Calculated properties

[r²SCAN+rVV10 with HSE06 band edges] L12 ScRh3(100)/tetragonal AlInAs2(001) [zincblende (100)] interface (remark: this method failed a lab check: a barrier's change between two metals on one substrate): electron barrier = 0.51 eV, hole barrier = 0.89 eV
[r²SCAN with HSE06 band edges] YGa2 on diamond(001) (remark: this method failed its lab check): electron barrier = 3.99 eV, hole barrier = 1.31 eV
[r²SCAN+rVV10 with HSE06 band edges] tetragonal TaO2(100)/orthorhombic Ca2SnO4(010) interface (remark: this method failed a lab check: a barrier's change between two metals on one substrate): electron barrier = 0.296 eV, hole barrier = 4.18 eV
[r²SCAN+rVV10 with HSE06 band edges] 1L BiOCl/Zr(0001) interface (remark: the sheet didn't stay whole; this method failed a lab check: a barrier's change between two contacts, against spectra): electron barrier = 2.90 eV, hole barrier = 0.640 eV
[r²SCAN+rVV10 with HSE06 band edges] 1L TiS3/Hf(0001) interface (remark: the sheet didn't stay whole; this method failed a lab check: a barrier's change between two contacts, against spectra): electron barrier = -0.115 eV, hole barrier = 1.23 eV
[r²SCAN+rVV10 with HSE06 band edges] cubic CoSi2(111)/hexagonal BN(0001) interface (remark: this method failed a lab check: a barrier's change between two metals on one substrate): electron barrier = 3.67 eV, hole barrier = 1.85 eV
[r²SCAN with HSE06 band edges] V3Si on AlGaN2(10-10) (remark: this method failed its lab check): electron barrier = 1.63 eV, hole barrier = 2.56 eV
[r²SCAN with HSE06 band edges] MoSi2 on Si(100): electron barrier = 0.632 eV, hole barrier = 0.487 eV [experiment: MoSi2 on Si: Schottky barrier for electrons 0.55 eV, Schottky barrier for holes 0.55 eV (p-type Si)]
[r²SCAN+rVV10 with HSE06 band edges] hexagonal WC(10-10)/orthorhombic Ag3PS4(010) interface, lattice match 2 (remark: this method failed a lab check: a barrier's change between two metals on one substrate): electron barrier = 1.19 eV, hole barrier = 1.10 eV
[r²SCAN with HSE06 band edges] Yb on GaSb(110) (remark: this method failed a lab check: a barrier's change between two contacts on one III–V crystal; this method failed a lab check: a barrier's change between two nitrides or other such compounds on Si or Ge): electron barrier = 0.16 eV, hole barrier = 0.38 eV
[r²SCAN+rVV10 with HSE06 band edges] cubic LaPb3(110)/cubic C(110) interface, lattice match 2 (remark: this method failed a lab check: a barrier's change between two metals on one substrate): electron barrier = 3.92 eV, hole barrier = 1.38 eV
[r²SCAN+rVV10 with HSE06 band edges] hexagonal WN(0001)/orthorhombic InPO4(001) interface (remark: this method failed a lab check: a barrier's change between two metals on one substrate): electron barrier = 1.49 eV, hole barrier = 3.04 eV
[r²SCAN with HSE06 band edges] Mo3Si on ZnO(10-10) (remark: this method failed its lab check): electron barrier = 0.03 eV, hole barrier = 2.47 eV
[r²SCAN with HSE06 band edges] TiAl on Ga2AsP(001) (remark: this method failed a lab check: a barrier's change between two contacts on one III–V crystal; this method failed a lab check: a barrier's change between two nitrides or other such compounds on Si or Ge): electron barrier = 0.747 eV, hole barrier = 1.06 eV
[r²SCAN+rVV10 with HSE06 band edges] fcc Co(110)/rhombohedral GeTe(11-20) interface (remark: this method failed a lab check: a barrier's change between two metals on one substrate): electron barrier = 0.39 eV
[r²SCAN with HSE06 band edges] ErAu2 on 4H-SiC(000-1) (remark: this method failed its lab check; 4f levels left out): electron barrier = 2.40 eV, hole barrier = 0.73 eV
[HSE06] nitrogen replacing germanium or silicon at the interface of NiSi0.5Ge0.5(10-1) on Si0.5Ge0.5(111), sheet concentration of 1.88×10¹⁴ atoms/cm² (remark: another sort of site lies lower; a nearly equal site gives another shift; an idealized interface; the same calculation in r2SCAN failed its lab check): electron barrier = 0.41 eV, hole barrier = 0.51 eV
[r²SCAN+rVV10 with HSE06 band edges] hexagonal Hf2S(10-10)/trigonal Te(10-10) interface, lattice match 2 (remark: this method failed a lab check: a barrier's change between two metals on one substrate): electron barrier = 0.533 eV, hole barrier = -0.121 eV
[r²SCAN+rVV10 with HSE06 band edges] cubic NiMnSb(111)/orthorhombic HfGeTe4(010) interface (remark: this method failed a lab check: a barrier's change between two metals on one substrate): electron barrier = 0.279 eV, hole barrier = 0.373 eV
[r²SCAN with HSE06 band edges] V5Si3 on Si(110), with segregated Ti (remark: this method failed its lab check): electron barrier = 0.40 eV, hole barrier = 0.72 eV
[r²SCAN+rVV10 with HSE06 band edges] hexagonal Ti3Se4(10-10)/tetragonal AlGaAs2(100) [zincblende (110)] interface (remark: this method failed a lab check: a barrier's change between two metals on one substrate): electron barrier = 0.852 eV, hole barrier = 0.898 eV
[r²SCAN with HSE06 band edges] Pd on BeTe(001) (remark: this method failed a lab check: a barrier's change between two contacts on one III–V crystal; this method failed a lab check: a barrier's change between two nitrides or other such compounds on Si or Ge): electron barrier = 1.95 eV, hole barrier = 0.459 eV
[r²SCAN+rVV10 with HSE06 band edges] Fm-3m Pt(100) on P4/nmm AcOBr(001) (remark: this method failed a lab check: a barrier's change between two metals on one substrate): electron barrier = 2.33 eV, hole barrier = 2.85 eV
[r²SCAN with HSE06 band edges] YSi on Si(111), with interfacial Al (remark: this method failed its lab check): electron barrier = 0.62 eV, hole barrier = 0.50 eV